Computed values

| Compound | Space group | System | Theory | Remark | Magnetic moment per atom [μB per atom] |
|---|---|---|---|---|---|
| tetragonal CuAlSn$_2$P$_4$ | I$\bar{4}$2m, #121 | - | r2SCAN+rVV10 | - | 0.00 |
| cubic TiNiGe | F$\bar{4}$3m, #216 | on the lattice of TiNiSb | DFT-LDA | - | 0.00 |
| orthorhombic Sc$_3$MnSi$_6$ | Cmcm, #63 | - | DFT (PBE) | - | 0.00 |
| monoclinic RbNbOF$_4$ | C2, #5 | - | r2SCAN meta-GGA | - | 0.00 |
| tetragonal Tb$_2$Ni$_3$Sb$_4$ | P$\bar{4}$m2, #115 | - | r2SCAN meta-GGA | 4f moments left out | 0.00 |
| monoclinic NaCd$_2$F$_5$ | C2/c, #15 | - | r2SCAN meta-GGA | - | 0.00 |
| trigonal Th$_3$N$_2$Te$_2$F$_2$ | P$\bar{3}$m1, #164 | - | r2SCAN meta-GGA | - | 0.00 |
| trigonal Sr$_3$ZnNb$_2$O$_9$ | P$\bar{3}$m1, #164 | - | r2SCAN meta-GGA | - | 0.00 |
| monoclinic Mg$_3$AlP$_3$ | P2/m, #10 | - | r2SCAN meta-GGA | - | 0.00 |
| cubic MgNbPt | F$\bar{4}$3m, #216 | - | r2SCAN meta-GGA | - | 0.00 |
| YbZnF4 | I41/a | - | r2SCAN meta-GGA | the magnetic order is undecided | 0.03 |
| trigonal In$_3$Ta$_3$O$_6$(BO$_3$)$_2$ | P31m, #157 | - | r2SCAN meta-GGA | - | 0.00 |
| CaAs | P-62m | - | HSEsol | - | 0.00 |
| trigonal Bi$_2$Ge$_2$As$_2$Se$_3$ | P$\bar{3}$m1, #164 | - | r2SCAN+D4 | - | 0.00 |
| tetragonal LuAgTe$_2$ | P$\bar{4}$2$_1$m, #113 | - | r2SCAN+rVV10 | - | 0.00 |
| hexagonal Lu$_5$Si$_3$B | P6$_3$/mcm, #193 | - | r2SCAN meta-GGA | - | 0.00 |